First-principles data

MnAlSi in No. 107 by rVV10 → bulk elastic modulus 170 GPa
antiperovskite Co3CuN by HSE12 → bulk elastic modulus 194 GPa
Pt4Si in No. 129 by r2SCAN → bulk elastic modulus 242 GPa
InCrS3 in No. 36 by r²SCAN+rVV10 → bulk elastic modulus 48 GPa